DFT results

rhombohedral KBe₂(CO₃)₂F in R3 by r2SCAN meta-GGA -> conventional cell volume (hexagonal axes, 36 atoms) 405.4 Å³
Sn2SiGe2 in R3m by BEEF-vdW -> conventional cell volume (hexagonal axes) 851.6 Å³, number of formula units Z 6
α-B₂O₃ by r2SCAN meta-GGA -> cell volume V 137.4 Å³, number of atoms in the cell 15
orthorhombic Ba₃Cu₄As₄ in Immm by r2SCAN meta-GGA -> conventional cell volume (22 atoms) 484.7 Å³
Sc2Pt3Si2 in Pbam by r2SCAN meta-GGA -> cell volume V 224.4 Å³, number of atoms in the cell 14
Sc2Si2O7 in P21/c by DFT (PBEsol) -> conventional cell volume (Z = 2) 250.4 Å³
monoclinic Ba₃CuSb₂O₉ in C2/m by r²SCAN+U -> volume of the conventional unit cell 410.4 Å³, number of formula units Z 2
monoclinic ordered BaScAuTe₀.₅Se₂.₅ in Pm by HSE06 hybrid DFT -> conventional cell volume (12 atoms) 323.5 Å³
CuAu-ordered AgInSe₂ in P4̄m2 by DFT (PBEsol) -> cell volume V 109.0 Å³, number of atoms in the cell 4
triclinic KGdI₄ in P1̄ by r2SCAN meta-GGA -> volume of the conventional unit cell 503.2 Å³, number of formula units Z 2, volume per atom 41.93 Å³
tetragonal LiInGa₄Se₈ in P4̄2m by r2SCAN meta-GGA -> volume of the unit cell 355.0 Å³, number of formula units Z 1, volume per atom 25.36 Å³
monoclinic Ga₂TiS₅ in C2/m by r²SCAN+rVV10 -> unit cell volume 1950 Å³, number of formula units Z 12
monoclinic La₄CoSn in C2/m by DFT (PBEsol) -> cell volume (24 atoms) 675.8 Å³
tetragonal MnPtNi₆ in P4/mmm by SevenNet-l3i5 (machine-learned potential) -> volume of the conventional unit cell (Z = 1) 91.82 Å³
rhombohedral KIrSe₂ in R3̄m by MACE-MPA-0 (machine-learned potential) -> cell volume V (hexagonal axes) 281.2 Å³, number of atoms in the cell 12, volume per atom 23.43 Å³
tetragonal TaRh in P4/mmm by DFT (PBEsol) -> conventional cell volume (Z = 1) 30.75 Å³